First-principles data

formula & symmetry & method & result \\
\hline
YPd4Pt & C2/m & r2SCAN & ε$_{2}$ at 0.5 eV excluding the intraband (Drude) term 61; ε$_{2}$ at 0.75 eV excluding the intraband (Drude) term 49; ε$_{2}$ at 1 eV excluding the intraband (Drude) term 36; ε$_{2}$ at 1.25 eV excluding the intraband (Drude) term 30; ε$_{2}$ at 1.5 eV excluding the intraband (Drude) term 29; ε$_{2}$ at 2 eV excluding the intraband (Drude) term 23 \\
YbZr$_{2}$H$_{7}$ & I4mm, No. 107 & r2SCAN & ε$_{2}$ at 3 eV excluding the intraband (Drude) term 8.4; ε$_{2}$ at 5 eV excluding the intraband (Drude) term 5.1 \\
Mg3Ir & Pnma & r2SCAN & ε$_{2}$ at 0.5 eV excluding the intraband (Drude) term 63; ε$_{2}$ at 0.75 eV excluding the intraband (Drude) term 34; ε$_{2}$ at 1 eV excluding the intraband (Drude) term 29; ε$_{2}$ at 1.25 eV excluding the intraband (Drude) term 25; ε$_{2}$ at 1.5 eV excluding the intraband (Drude) term 24; ε$_{2}$ at 2 eV excluding the intraband (Drude) term 18 \\
Y3Pt7Ge2 & Cmmm & r2SCAN & ε$_{2}$ at 3 eV excluding the intraband (Drude) term 16; ε$_{2}$ at 5 eV excluding the intraband (Drude) term 8.1 \\
LaYNi$_{2}$P$_{2}$ & P-3m1, No. 164 & r2SCAN & ε$_{2}$ at 0.5 eV excluding the intraband (Drude) term 19; ε$_{2}$ at 0.75 eV excluding the intraband (Drude) term 21; ε$_{2}$ at 1 eV excluding the intraband (Drude) term 21; ε$_{2}$ at 1.25 eV excluding the intraband (Drude) term 18; ε$_{2}$ at 1.5 eV excluding the intraband (Drude) term 18; ε$_{2}$ at 2 eV excluding the intraband (Drude) term 11 \\
ordered Pd$_{3}$In$_{0.25}$Ga$_{0.75}$ & P4/mmm, No. 123 & r2SCAN & ε$_{2}$ at 0.5 eV excluding the intraband (Drude) term 39; ε$_{2}$ at 0.75 eV excluding the intraband (Drude) term 26; ε$_{2}$ at 1 eV excluding the intraband (Drude) term 23; ε$_{2}$ at 1.25 eV excluding the intraband (Drude) term 25; ε$_{2}$ at 1.5 eV excluding the intraband (Drude) term 26; ε$_{2}$ at 2 eV excluding the intraband (Drude) term 35 \\
La$_{2}$Au$_{3}$Sn$_{6}$ & I4mm, No. 107 & r2SCAN & ε$_{2}$ at 0.5 eV excluding the intraband (Drude) term 100; ε$_{2}$ at 0.75 eV excluding the intraband (Drude) term 54; ε$_{2}$ at 1 eV excluding the intraband (Drude) term 42; ε$_{2}$ at 1.25 eV excluding the intraband (Drude) term 27; ε$_{2}$ at 1.5 eV excluding the intraband (Drude) term 26; ε$_{2}$ at 2 eV excluding the intraband (Drude) term 22 \\
TiPd5Sn & P4/mmm & r2SCAN & ε$_{2}$ at 0.5 eV excluding the intraband (Drude) term 12; ε$_{2}$ at 0.75 eV excluding the intraband (Drude) term 34; ε$_{2}$ at 1 eV excluding the intraband (Drude) term 38; ε$_{2}$ at 1.25 eV excluding the intraband (Drude) term 36; ε$_{2}$ at 1.5 eV excluding the intraband (Drude) term 40; ε$_{2}$ at 2 eV excluding the intraband (Drude) term 46 \\
MoGe & P2$_{1}$3, No. 198 & r2SCAN & ε$_{2}$ at 0.5 eV excluding the intraband (Drude) term 91; ε$_{2}$ at 0.75 eV excluding the intraband (Drude) term 43; ε$_{2}$ at 1 eV excluding the intraband (Drude) term 30; ε$_{2}$ at 1.25 eV excluding the intraband (Drude) term 16; ε$_{2}$ at 1.5 eV excluding the intraband (Drude) term 13; ε$_{2}$ at 2 eV excluding the intraband (Drude) term 14 \\
MgRh$_{4}$ZnAl$_{2}$ & P4/mmm, No. 123 & r2SCAN & ε$_{2}$ at 3 eV excluding the intraband (Drude) term 10; ε$_{2}$ at 5 eV excluding the intraband (Drude) term 3.8 \\
CaAu$_{4}$Al$_{8}$Si & I4/mmm, No. 139 & r2SCAN & ε$_{2}$ at 0.5 eV excluding the intraband (Drude) term 122; ε$_{2}$ at 0.75 eV excluding the intraband (Drude) term 56; ε$_{2}$ at 1 eV excluding the intraband (Drude) term 26; ε$_{2}$ at 1.25 eV excluding the intraband (Drude) term 14; ε$_{2}$ at 1.5 eV excluding the intraband (Drude) term 9.2; ε$_{2}$ at 2 eV excluding the intraband (Drude) term 6.9 \\
MgPdIr2O6 & Cmmm & r2SCAN & ε$_{2}$ at 0.5 eV excluding the intraband (Drude) term 15; ε$_{2}$ at 0.75 eV excluding the intraband (Drude) term 7.8; ε$_{2}$ at 1 eV excluding the intraband (Drude) term 4.0; ε$_{2}$ at 1.25 eV excluding the intraband (Drude) term 2.5; ε$_{2}$ at 1.5 eV excluding the intraband (Drude) term 3.2; ε$_{2}$ at 2 eV excluding the intraband (Drude) term 2.7 \\
Co$_{2}$ZnAl & P4/mmm, No. 123 & r2SCAN & ε$_{2}$ at 3 eV excluding the intraband (Drude) term 11; ε$_{2}$ at 5 eV excluding the intraband (Drude) term 10 \\
HfMn$_{4}$Ga & F-43m, No. 216 & r2SCAN & ε$_{2}$ at 3 eV excluding the intraband (Drude) term 16; ε$_{2}$ at 5 eV excluding the intraband (Drude) term 9.5 \\
ZrPd6Au & P4/mmm & r2SCAN & ε$_{2}$ at 0.5 eV excluding the intraband (Drude) term 50; ε$_{2}$ at 0.75 eV excluding the intraband (Drude) term 37; ε$_{2}$ at 1 eV excluding the intraband (Drude) term 45; ε$_{2}$ at 1.25 eV excluding the intraband (Drude) term 25; ε$_{2}$ at 1.5 eV excluding the intraband (Drude) term 18; ε$_{2}$ at 2 eV excluding the intraband (Drude) term 27 \\
Hf$_{4}$Ru$_{5}$In & P4/mmm, No. 123 & r2SCAN & ε$_{2}$ at 0.5 eV excluding the intraband (Drude) term 21; ε$_{2}$ at 0.75 eV excluding the intraband (Drude) term 12; ε$_{2}$ at 1 eV excluding the intraband (Drude) term 14; ε$_{2}$ at 1.25 eV excluding the intraband (Drude) term 19; ε$_{2}$ at 1.5 eV excluding the intraband (Drude) term 21; ε$_{2}$ at 2 eV excluding the intraband (Drude) term 20 \\
Ca$_{2}$Pd$_{3}$GaSi$_{4}$ & P-4m2, No. 115 & r2SCAN & ε$_{2}$ at 3 eV excluding the intraband (Drude) term 9.7; ε$_{2}$ at 5 eV excluding the intraband (Drude) term 7.1 \\
BaSrRhAs & Amm2 & r2SCAN+rVV10 & ε$_{2}$ at 3 eV excluding the intraband (Drude) term 9.3; ε$_{2}$ at 5 eV excluding the intraband (Drude) term 6.1 \\
Y$_{3}$Mg$_{3}$CuGaAl & P-6, No. 174 & r2SCAN & ε$_{2}$ at 3 eV excluding the intraband (Drude) term 8.5; ε$_{2}$ at 5 eV excluding the intraband (Drude) term 6.8 \\
YCuGa$_{2}$ & Cmmm, No. 65 & r2SCAN & ε$_{2}$ at 3 eV excluding the intraband (Drude) term 12; ε$_{2}$ at 5 eV excluding the intraband (Drude) term 8.8 \\
Pt$_{2}$RhTe$_{6}$ & P-31m, No. 162 & r2SCAN+rVV10 & ε$_{2}$ at 3 eV excluding the intraband (Drude) term 13; ε$_{2}$ at 5 eV excluding the intraband (Drude) term 6.2 \\
PdRh$_{2}$Te$_{6}$ & P-31m, No. 162 & r2SCAN+rVV10 & ε$_{2}$ at 0.5 eV excluding the intraband (Drude) term 39; ε$_{2}$ at 0.75 eV excluding the intraband (Drude) term 39; ε$_{2}$ at 1 eV excluding the intraband (Drude) term 29; ε$_{2}$ at 1.25 eV excluding the intraband (Drude) term 23; ε$_{2}$ at 1.5 eV excluding the intraband (Drude) term 25; ε$_{2}$ at 2 eV excluding the intraband (Drude) term 23 \\
In$_{6}$Ga$_{2}$Bi & C2/m, No. 12 & r2SCAN & ε$_{2}$ at 0.5 eV excluding the intraband (Drude) term 159; ε$_{2}$ at 0.75 eV excluding the intraband (Drude) term 126; ε$_{2}$ at 1 eV excluding the intraband (Drude) term 101; ε$_{2}$ at 1.25 eV excluding the intraband (Drude) term 64; ε$_{2}$ at 1.5 eV excluding the intraband (Drude) term 48; ε$_{2}$ at 2 eV excluding the intraband (Drude) term 27 \\
AgZn$_{5}$Al & C2/c, No. 15 & r2SCAN & ε$_{2}$ at 3 eV excluding the intraband (Drude) term 14; ε$_{2}$ at 5 eV excluding the intraband (Drude) term 2.3 \\